DFT (r2SCAN) gives Hf2NbRu5B2 in P4/mbm (remark: metallic, and in good metals electrons carry most of the heat) a bulk over shear modulus of 1.91, a longitudinal sound speed of 6.17 km/s, a transverse sound speed of 3.43 km/s, a mean sound speed of 3.82 km/s, a Debye temperature of 476 K and a minimum lattice thermal conductivity of 1.3 W/(m K).
DFT (r2SCAN) gives AuBaGe₂ in Cmcm (remark: metallic, and in good metals electrons carry most of the heat) a bulk over shear modulus of 2.05, a longitudinal sound speed of 3.55 km/s, a transverse sound speed of 1.93 km/s, a mean sound speed of 2.15 km/s, a Debye temperature of 220 K and a minimum lattice thermal conductivity of 0.49 W/(m K).
r2SCAN+rVV10 gives CdHgSeS in R3m a bulk over shear modulus of 4.14, a longitudinal sound speed of 3.42 km/s, a transverse sound speed of 1.46 km/s, a mean sound speed of 1.65 km/s, a Debye temperature of 164 K and a minimum lattice thermal conductivity of 0.39 W/(m K).
DFT (r2SCAN) predicts that AlPtNiMn in I4̄m2 (remark: metallic, and in good metals electrons carry most of the heat) has a bulk over shear modulus of 2.59, a longitudinal sound speed of 5.05 km/s, a transverse sound speed of 2.55 km/s, a mean sound speed of 2.86 km/s, a Debye temperature of 358 K and a minimum lattice thermal conductivity of 1.0 W/(m K).
DFT (r2SCAN) predicts that ZnAu₂PdSc₄ in R3̄m (remark: metallic, and in good metals electrons carry most of the heat) has a bulk over shear modulus of 2.57, a longitudinal sound speed of 4.46 km/s, a transverse sound speed of 2.26 km/s, a mean sound speed of 2.53 km/s, a Debye temperature of 283 K and a minimum lattice thermal conductivity of 0.71 W/(m K).
r2SCAN+rVV10 gives Ba2SnS5 in P21/c a bulk over shear modulus of 1.82, a longitudinal sound speed of 3.88 km/s, a transverse sound speed of 2.19 km/s, a mean sound speed of 2.43 km/s, a Debye temperature of 242 K and a minimum lattice thermal conductivity of 0.51 W/(m K).
DFT (r2SCAN) predicts that CoRhIr4 in Pmmn (remark: metallic, and in good metals electrons carry most of the heat) has a bulk over shear modulus of 1.68, a longitudinal sound speed of 5.56 km/s, a transverse sound speed of 3.20 km/s, a mean sound speed of 3.56 km/s, a Debye temperature of 443 K and a minimum lattice thermal conductivity of 1.2 W/(m K).
r2SCAN+rVV10 gives PbTe₃ in P4/mmm (remark: metallic, and in good metals electrons carry most of the heat) a bulk over shear modulus of 3.60, a longitudinal sound speed of 3.02 km/s, a transverse sound speed of 1.36 km/s, a mean sound speed of 1.53 km/s, a Debye temperature of 142 K and a minimum lattice thermal conductivity of 0.31 W/(m K).
r2SCAN+rVV10 predicts that ZrCuAgTe₃ in C2/m has a bulk over shear modulus of 1.94, a longitudinal sound speed of 3.27 km/s, a transverse sound speed of 1.81 km/s, a mean sound speed of 2.01 km/s, a Debye temperature of 201 K and a minimum lattice thermal conductivity of 0.43 W/(m K).
DFT (r2SCAN) gives Zn₈AgY₃ in R3m (remark: metallic, and in good metals electrons carry most of the heat) a bulk over shear modulus of 2.47, a longitudinal sound speed of 4.20 km/s, a transverse sound speed of 2.15 km/s, a mean sound speed of 2.41 km/s, a Debye temperature of 274 K and a minimum lattice thermal conductivity of 0.69 W/(m K).
DFT (r2SCAN) gives Cu₄PdSc in F4̄3m (remark: metallic, and in good metals electrons carry most of the heat) a bulk over shear modulus of 2.75, a longitudinal sound speed of 5.12 km/s, a transverse sound speed of 2.53 km/s, a mean sound speed of 2.85 km/s, a Debye temperature of 357 K and a minimum lattice thermal conductivity of 1.0 W/(m K).
DFT (r2SCAN) gives Ir₂Ca₂Ge₂B in C2/m (remark: metallic, and in good metals electrons carry most of the heat) a bulk over shear modulus of 1.81, a longitudinal sound speed of 4.43 km/s, a transverse sound speed of 2.50 km/s, a mean sound speed of 2.78 km/s, a Debye temperature of 312 K and a minimum lattice thermal conductivity of 0.75 W/(m K).
DFT (r2SCAN) gives V₆Ge₂B in P6̄2m (remark: metallic, and in good metals electrons carry most of the heat) a bulk over shear modulus of 1.56, a longitudinal sound speed of 6.89 km/s, a transverse sound speed of 4.05 km/s, a mean sound speed of 4.49 km/s, a Debye temperature of 573 K and a minimum lattice thermal conductivity of 1.5 W/(m K).
DFT (r2SCAN) gives C11b Al₂Fe a bulk over shear modulus of 1.05, a longitudinal sound speed of 7.72 km/s, a transverse sound speed of 5.00 km/s, a mean sound speed of 5.49 km/s, a Debye temperature of 702 K and a minimum lattice thermal conductivity of 1.8 W/(m K).
DFT (r2SCAN) gives InAgBa₂O₄ in P4/mmm a bulk over shear modulus of 3.21, a longitudinal sound speed of 4.46 km/s, a transverse sound speed of 2.09 km/s, a mean sound speed of 2.36 km/s, a Debye temperature of 265 K and a minimum lattice thermal conductivity of 0.69 W/(m K).
r2SCAN+U+rVV10 gives CrF₅ in P2₁ a bulk over shear modulus of 1.45, a longitudinal sound speed of 2.98 km/s, a transverse sound speed of 1.78 km/s, a mean sound speed of 1.97 km/s, a Debye temperature of 252 K and a minimum lattice thermal conductivity of 0.67 W/(m K).
DFT (r2SCAN) predicts that Al₄AuPt₃La₂ in P4̄m2 (remark: metallic, and in good metals electrons carry most of the heat) has a bulk over shear modulus of 5.20, a longitudinal sound speed of 3.92 km/s, a transverse sound speed of 1.53 km/s, a mean sound speed of 1.74 km/s, a Debye temperature of 191 K and a minimum lattice thermal conductivity of 0.53 W/(m K).
DFT (r2SCAN) predicts that AlGaNi₄Zr₂ in P3̄m1 (remark: metallic, and in good metals electrons carry most of the heat) has a bulk over shear modulus of 2.43, a longitudinal sound speed of 5.84 km/s, a transverse sound speed of 3.01 km/s, a mean sound speed of 3.37 km/s, a Debye temperature of 412 K and a minimum lattice thermal conductivity of 1.1 W/(m K).
DFT (r2SCAN) gives NbRh5Ge in P4/mmm (remark: metallic, and in good metals electrons carry most of the heat) a bulk over shear modulus of 2.07, a longitudinal sound speed of 5.95 km/s, a transverse sound speed of 3.22 km/s, a mean sound speed of 3.60 km/s, a Debye temperature of 435 K and a minimum lattice thermal conductivity of 1.1 W/(m K).
r2SCAN+U gives MoCrYO₆ in P3̄1c a bulk over shear modulus of 2.28, a longitudinal sound speed of 7.14 km/s, a transverse sound speed of 3.76 km/s, a mean sound speed of 4.20 km/s, a Debye temperature of 545 K and a minimum lattice thermal conductivity of 1.5 W/(m K).
DFT (r2SCAN) gives PdPtGe2 in P21/m (remark: metallic, and in good metals electrons carry most of the heat) a bulk over shear modulus of 2.43, a longitudinal sound speed of 4.45 km/s, a transverse sound speed of 2.29 km/s, a mean sound speed of 2.57 km/s, a Debye temperature of 302 K and a minimum lattice thermal conductivity of 0.78 W/(m K).
r2SCAN+U gives MnCa₃O₄ in Pmmm a bulk over shear modulus of 1.62, a longitudinal sound speed of 7.75 km/s, a transverse sound speed of 4.51 km/s, a mean sound speed of 5.01 km/s, a Debye temperature of 633 K and a minimum lattice thermal conductivity of 1.7 W/(m K).
DFT (r2SCAN) predicts that AlV₇ in R3̄m (remark: metallic, and in good metals electrons carry most of the heat) has a bulk over shear modulus of 2.38, a longitudinal sound speed of 5.80 km/s, a transverse sound speed of 3.01 km/s, a mean sound speed of 3.37 km/s, a Debye temperature of 420 K and a minimum lattice thermal conductivity of 1.2 W/(m K).
DFT (r2SCAN) gives In₅La₆Ca in Immm (remark: metallic, and in good metals electrons carry most of the heat) a bulk over shear modulus of 3.35, a longitudinal sound speed of 3.15 km/s, a transverse sound speed of 1.46 km/s, a mean sound speed of 1.64 km/s, a Debye temperature of 154 K and a minimum lattice thermal conductivity of 0.34 W/(m K).